First-principles data

α-quartz SiO2, nitrogen atom occupying an oxygen lattice site adjacent to fluorine at an interstitial site
functional: DFT (r2SCAN)
remark: N_O–F_i can rearrange into a lower defect; F_i can rearrange into a lower defect
binding energy of the complex for N_O• + F_i× -> (N_O-F_i)• (positive = bound): 2.78 eV
binding energy of the complex for N_O× + F_i× -> (N_O-F_i)× (positive = bound): 2.41 eV
binding energy of the complex for N_O× + F_i′ -> (N_O-F_i)′ (positive = bound): 0.24 eV
binding energy of the complex for N_O′ + F_i′ -> (N_O-F_i)′′ (positive = bound): -1.12 eV

C (Fd-3m, No. 227), substitutional tin dopant adjacent to a native carbon interstitial
functional: hybrid DFT (HSE06)
remark: Sn_C–C_i(0) may not be converged
binding energy of the complex for E_F at midgap (positive = bound): 2.09 eV
binding energy of the complex for neutral pair from neutral constituents (positive = bound): 2.09 eV

monoclinic HfO2 (P21/c, No. 14), barium atom occupying a hafnium lattice site adjacent to a lanthanum atom occupying a hafnium lattice site
functional: hybrid DFT (HSE06)
remark: the host may rearrange around Ba_Hf–La_Hf(0); the host may rearrange around Ba_Hf(0)
binding energy of the complex for neutral pair from neutral constituents (positive = bound): 0.37 eV

monoclinic ZrO2 (P21/c, No. 14), fluorine atom occupying an oxygen lattice site adjacent to a nitrogen atom occupying an oxygen lattice site
functional: hybrid DFT (HSE06)
binding energy of the complex for E_F at midgap (positive = bound): 0.31 eV
binding energy of the complex for E_F at the CBM (positive = bound): 0.19 eV
binding energy of the complex for neutral pair from neutral constituents (positive = bound): 3.86 eV

hafnium zirconium oxide HfZrO4 (Pc, No. 7), tantalum atom occupying a hafnium lattice site adjacent to an yttrium atom occupying a hafnium lattice site, alloy with ordered site occupancy
functional: hybrid DFT (HSE06)
binding energy of the complex for E_F at midgap (positive = bound): 0.23 eV
binding energy of the complex for neutral pair from neutral constituents (positive = bound): 4.27 eV

indium gallium zinc oxide InGaZnO4 (P2/m, No. 10), gallium-on-zinc antisite adjacent to a vacancy on the indium sublattice, alloy with ordered site occupancy
functional: hybrid DFT (HSE06)
remark: Ga_Zn–v_In(+2) can rearrange into a lower defect; the host may rearrange around Ga_Zn–v_In(+2); a lower state of Ga_Zn–v_In(+2) may be missing; Ga_Zn–v_In can rearrange into a lower defect; the host may rearrange around v_In(0)
binding energy of the complex for Ga_Zn• + V_In× + h⁺ -> (Ga_Zn-V_In)•• (positive = bound): 0.57 eV

aluminum nitride AlN, lithium atom occupying an aluminum lattice site adjacent to a magnesium atom occupying an aluminum lattice site
functional: PBE0
binding energy of the complex for Li_Al• + Mg_Al× -> (Li_Al-Mg_Al)• (positive = bound): 0.35 eV
binding energy of the complex for Li_Al× + Mg_Al× -> (Li_Al-Mg_Al)× (positive = bound): 0.48 eV
binding energy of the complex for Li_Al× + Mg_Al′ -> (Li_Al-Mg_Al)′ (positive = bound): 0.23 eV
binding energy of the complex for Li_Al′ + Mg_Al′ -> (Li_Al-Mg_Al)′′ (positive = bound): -0.27 eV
binding energy of the complex for Li_Al′′ + Mg_Al′ -> (Li_Al-Mg_Al)′′′ (positive = bound): -1.18 eV

zinc-blende ZnS (F-43m, No. 216), chlorine atom occupying a sulfur lattice site adjacent to a chlorine atom occupying a sulfur lattice site
functional: hybrid DFT (HSE06)
binding energy of the complex for Cl_S• + Cl_S• -> (Cl_S-Cl_S)•• (positive = bound): -0.44 eV

2H-WSe2, chlorine atom occupying a selenium lattice site adjacent to an oxygen atom occupying a selenium lattice site
functional: hybrid DFT (HSE06)
binding energy of the complex for E_F at the VBM (positive = bound): 0.11 eV
binding energy of the complex for E_F at midgap (positive = bound): 0.11 eV
binding energy of the complex for E_F at the CBM (positive = bound): 0.21 eV
binding energy of the complex for neutral pair from neutral constituents (positive = bound): 0.21 eV

Si, arsenic–vacancy pair (E center)
functional: hybrid DFT (HSE06)
binding energy of the complex for E_F at the VBM (positive = bound): 0.60 eV
binding energy of the complex for E_F at midgap (positive = bound): 1.23 eV
binding energy of the complex for neutral pair from neutral constituents (positive = bound): 1.81 eV

rutile GeO2 (P42/mnm, No. 136), germanium–oxygen divacancy
functional: hybrid DFT (HSE06)
remark: v_Ge–v_O can rearrange into a lower defect; v_Ge can rearrange into a lower defect
binding energy of the complex for V_Ge′′′ + V_O•• -> (V_Ge-V_O)′ (positive = bound): 4.06 eV

gallium nitride GaN, zinc atom occupying a gallium lattice site adjacent to a vacancy on the nitrogen sublattice
functional: DFT (r2SCAN)
binding energy of the complex for Zn_Ga′ + V_N••• -> (Zn_Ga-V_N)•• (positive = bound): 2.03 eV
binding energy of the complex for Zn_Ga′ + V_N• -> (Zn_Ga-V_N)× (positive = bound): 1.10 eV

cubic Sc2O3 (Ia-3), Mg on Sc's site next to a vacancy of Sc
functional: PBE0
binding energy of the complex for Mg_Sc′ + V_Sc× -> (Mg_Sc-V_Sc)′ (positive = bound): 0.32 eV

cubic Y2O3, calcium atom occupying an yttrium lattice site adjacent to a calcium atom occupying an yttrium lattice site
functional: hybrid DFT (HSE06)
remark: the host may rearrange around Ca_Y–Ca_Y(+1); the host may rearrange around Ca_Y(+1)
binding energy of the complex for Fermi level at the host's own trapped hole's level (positive = bound): 0.45 eV

HfSiO4 (I41/amd), Y on Hf's site next to a vacancy of O
functional: hybrid DFT (HSE06)
binding energy of the complex for E_F at the VBM (positive = bound): 0.67 eV
binding energy of the complex for E_F at midgap (positive = bound): 0.41 eV
binding energy of the complex for neutral pair from neutral constituents (positive = bound): 3.45 eV

beta-Ga2O3, nitrogen atom occupying an oxygen lattice site adjacent to hydrogen at an interstitial site
functional: hybrid DFT (HSE06)
remark: N_O–H_i(+5) may not be converged
binding energy of the complex for N_O•••• + H_i• -> (N_O-H_i)••••• (positive = bound): -1.10 eV